DFT results

Hf-Pd-Ag compound Hf<sub>8</sub>Pd<sub>3</sub>Ag (No. 123) | DFT (r2SCAN) | imaginary part of the interband dielectric function at 0.5 eV 41 | imaginary part of the interband dielectric function at 0.75 eV 36 | imaginary part of the interband dielectric function at 1 eV 30 | imaginary part of the interband dielectric function at 1.25 eV 27 | imaginary part of the interband dielectric function at 1.5 eV 24 | imaginary part of the interband dielectric function at 2 eV 25
ScZr3Ni2 (Pmc21) | DFT (r2SCAN) | imaginary part of the interband dielectric function at 0.5 eV 82 | imaginary part of the interband dielectric function at 0.75 eV 56 | imaginary part of the interband dielectric function at 1 eV 38 | imaginary part of the interband dielectric function at 1.25 eV 33 | imaginary part of the interband dielectric function at 1.5 eV 26 | imaginary part of the interband dielectric function at 2 eV 21
Sc-Cu-Au-Zn compound Sc<sub>3</sub>CuAu<sub>2</sub>Zn<sub>3</sub> (No. 189) | DFT (r2SCAN) | imaginary part of the interband dielectric function at 3 eV 10 | imaginary part of the interband dielectric function at 5 eV 6.8
Pd-Au-Zn compound PdAu<sub>5</sub>Zn<sub>4</sub> (No. 123) | DFT (r2SCAN) | imaginary part of the interband dielectric function at 3 eV 7.5 | imaginary part of the interband dielectric function at 5 eV 4.4
Ni-Pt-Zn compound Ni<sub>4</sub>PtZn<sub>5</sub> (No. 123) | DFT (r2SCAN) | imaginary part of the interband dielectric function at 3 eV 8.3 | imaginary part of the interband dielectric function at 5 eV 7.8
Ca3Pt2Zn2P4 (P-3m1) | DFT (r2SCAN) | imaginary part of the interband dielectric function at 3 eV 9.1 | imaginary part of the interband dielectric function at 5 eV 8.5
La-Ni-In compound La<sub>3</sub>Ni<sub>2</sub>In<sub>3</sub> (No. 189) | DFT (r2SCAN) | imaginary part of the interband dielectric function at 3 eV 14 | imaginary part of the interband dielectric function at 5 eV 5.5
TiNbMoPd (P4mm) | DFT (r2SCAN) | imaginary part of the interband dielectric function at 0.5 eV 78 | imaginary part of the interband dielectric function at 0.75 eV 48 | imaginary part of the interband dielectric function at 1 eV 44 | imaginary part of the interband dielectric function at 1.25 eV 36 | imaginary part of the interband dielectric function at 1.5 eV 36 | imaginary part of the interband dielectric function at 2 eV 36
AgPdSe2 (R-3m) | DFT (r2SCAN) | imaginary part of the interband dielectric function at 3 eV 3.0 | imaginary part of the interband dielectric function at 5 eV 5.7
Ca-Ag-Au compound Ca<sub>4</sub>AgAu<sub>5</sub> (No. 123) | DFT (r2SCAN) | imaginary part of the interband dielectric function at 0.5 eV 72 | imaginary part of the interband dielectric function at 0.75 eV 22 | imaginary part of the interband dielectric function at 1 eV 13 | imaginary part of the interband dielectric function at 1.25 eV 11 | imaginary part of the interband dielectric function at 1.5 eV 13 | imaginary part of the interband dielectric function at 2 eV 9.6
Sc<sub>4</sub>CTe<sub>2</sub>Se (No. 10) | DFT (r2SCAN) | imaginary part of the interband dielectric function at 0.5 eV 22 | imaginary part of the interband dielectric function at 0.75 eV 12 | imaginary part of the interband dielectric function at 1 eV 12 | imaginary part of the interband dielectric function at 1.25 eV 10 | imaginary part of the interband dielectric function at 1.5 eV 9.2 | imaginary part of the interband dielectric function at 2 eV 6.5
Ba-Pt-Cu compound BaPt<sub>2</sub>Cu<sub>3</sub> (No. 191) | DFT (r2SCAN) | imaginary part of the interband dielectric function at 3 eV 11 | imaginary part of the interband dielectric function at 5 eV 4.7
Ru<sub>5</sub>Ta<sub>2</sub>B<sub>2</sub>P (No. 127) | DFT (r2SCAN) | imaginary part of the interband dielectric function at 3 eV 24 | imaginary part of the interband dielectric function at 5 eV 17
Y-Rh-Ir-Sn compound Y<sub>3</sub>Rh<sub>2</sub>IrSn<sub>3</sub> (No. 189) | DFT (r2SCAN) | imaginary part of the interband dielectric function at 3 eV 13 | imaginary part of the interband dielectric function at 5 eV 8.7
Ag<sub>4</sub>SbS<sub>5</sub> (No. 87) | DFT (r2SCAN) | imaginary part of the interband dielectric function at 0.5 eV 51 | imaginary part of the interband dielectric function at 0.75 eV 53 | imaginary part of the interband dielectric function at 1 eV 20 | imaginary part of the interband dielectric function at 1.25 eV 6.5 | imaginary part of the interband dielectric function at 1.5 eV 5.7 | imaginary part of the interband dielectric function at 2 eV 5.5
Ta-W-Mo compound Ta<sub>2</sub>WMo<sub>8</sub> (No. 12) | DFT (r2SCAN) | imaginary part of the interband dielectric function at 3 eV 23 | imaginary part of the interband dielectric function at 5 eV 21
Sr-Au-Zn compound Sr<sub>2</sub>Au<sub>3</sub>Zn<sub>2</sub> (No. 63) | DFT (r2SCAN) | imaginary part of the interband dielectric function at 0.5 eV 70 | imaginary part of the interband dielectric function at 0.75 eV 47 | imaginary part of the interband dielectric function at 1 eV 35 | imaginary part of the interband dielectric function at 1.25 eV 30 | imaginary part of the interband dielectric function at 1.5 eV 24 | imaginary part of the interband dielectric function at 2 eV 13
La-In-Al compound LaInAl<sub>3</sub> (No. 74) | DFT (r2SCAN) | imaginary part of the interband dielectric function at 0.5 eV 81 | imaginary part of the interband dielectric function at 0.75 eV 59 | imaginary part of the interband dielectric function at 1 eV 50 | imaginary part of the interband dielectric function at 1.25 eV 53 | imaginary part of the interband dielectric function at 1.5 eV 47 | imaginary part of the interband dielectric function at 2 eV 30
Ca<sub>3</sub>Y<sub>2</sub>ScSe<sub>6</sub> (calcium yttrium scandium selenide) (No. 12) | DFT (r2SCAN) | imaginary part of the interband dielectric function at 0.5 eV 2.7 | imaginary part of the interband dielectric function at 0.75 eV 1.3 | imaginary part of the interband dielectric function at 1 eV 3.4 | imaginary part of the interband dielectric function at 1.25 eV 5.7 | imaginary part of the interband dielectric function at 1.5 eV 2.9 | imaginary part of the interband dielectric function at 2 eV 1.6
Ba-Mg-Ga-Al compound BaMgGaAl<sub>2</sub> (No. 44) | DFT (r2SCAN) | imaginary part of the interband dielectric function at 0.5 eV 28 | imaginary part of the interband dielectric function at 0.75 eV 30 | imaginary part of the interband dielectric function at 1 eV 27 | imaginary part of the interband dielectric function at 1.25 eV 24 | imaginary part of the interband dielectric function at 1.5 eV 21 | imaginary part of the interband dielectric function at 2 eV 22
La2CuGe3 (Fmmm) | DFT (r2SCAN) | imaginary part of the interband dielectric function at 0.5 eV 27 | imaginary part of the interband dielectric function at 0.75 eV 21 | imaginary part of the interband dielectric function at 1 eV 20 | imaginary part of the interband dielectric function at 1.25 eV 25 | imaginary part of the interband dielectric function at 1.5 eV 26 | imaginary part of the interband dielectric function at 2 eV 18
IrCuZn2 (I4/mmm) | DFT (r2SCAN) | imaginary part of the interband dielectric function at 0.5 eV 26 | imaginary part of the interband dielectric function at 0.75 eV 26 | imaginary part of the interband dielectric function at 1 eV 24 | imaginary part of the interband dielectric function at 1.25 eV 23 | imaginary part of the interband dielectric function at 1.5 eV 24 | imaginary part of the interband dielectric function at 2 eV 18
Mo-Cr-Co-Ir compound MoCrCoIr (No. 47) | DFT (r2SCAN) | imaginary part of the interband dielectric function at 0.5 eV 61 | imaginary part of the interband dielectric function at 0.75 eV 41 | imaginary part of the interband dielectric function at 1 eV 37 | imaginary part of the interband dielectric function at 1.25 eV 41 | imaginary part of the interband dielectric function at 1.5 eV 50 | imaginary part of the interband dielectric function at 2 eV 42
MnB2 (Immm) | DFT (r2SCAN) | imaginary part of the interband dielectric function at 3 eV 19 | imaginary part of the interband dielectric function at 5 eV 13